At the r2SCAN+rVV10 level, rhombohedral TaSe2 (tantalum diselenide) [R-3m, #166] shows an E_exfol of 22.6 meV/Å^2, an energy cost per atom of exfoliating a layer of 79 meV/atom, an exfoliation energy relative to a lower-energy bulk stacking of 24.2 meV/Å^2, a monolayer DOS at E_F of 0.57 per eV per atom and a work function W of the 2D sheet of 4.78 eV.

According to r2SCAN+U+rVV10, monoclinic MnBrF [P2_1/m, #11] has an E_exfol of 12.9 meV/Å^2, an energy cost per atom of exfoliating a layer of 46 meV/atom, an exfoliation energy relative to a lower-energy bulk stacking of 13.5 meV/Å^2 and an IE (monolayer) of 6.77 eV.

At the r2SCAN+rVV10 level, monoclinic TiCu2F8 [C2/m, #12] shows an E_exfol of 24.4 meV/Å^2, an energy cost per atom of exfoliating a layer of 82 meV/atom, an interlayer binding energy without relaxation of the isolated layer of 29.8 meV/Å^2 and an IE (monolayer) of 8.14 eV.

According to r2SCAN+rVV10, rhombohedral ThH2Cl2 [R-3m, #166] has an E_exfol of 8.6 meV/Å^2, an energy cost per atom of exfoliating a layer of 22 meV/atom and an exfoliation energy relative to a lower-energy bulk stacking of 13.9 meV/Å^2.

At the r2SCAN+rVV10 level, rhombohedral La2SbBr2 [R-3m, #166] shows an E_exfol of 13.17 meV/Å^2.

At the r2SCAN+rVV10 level, tetragonal SrHI (strontium hydride iodide) [P4/nmm, #129] shows an E_exfol of 15.8 meV/Å^2, an energy cost per atom of exfoliating a layer of 49 meV/atom and an IE (monolayer) of 6.80 eV.

According to r2SCAN+rVV10, monoclinic MnNiSe4 [P2/m, #10] has an E_exfol of 23.3 meV/Å^2, an energy cost per atom of exfoliating a layer of 85 meV/atom, a monolayer DOS at E_F of 0.28 per eV per atom, a band overlap energy of an isolated layer of 0.39 eV and a work function W of the 2D sheet of 5.30 eV.

At the r2SCAN+rVV10 level, MgSnN [C2/m] shows an E_exfol of 26.1 meV/Å^2, an energy cost per atom of exfoliating a layer of 46 meV/atom, a monolayer DOS at E_F of 0.18 per eV per atom, a work function W of the 2D sheet of 4.26 eV and a monolayer thickness excluding van der Waals radii of 6.71 Å.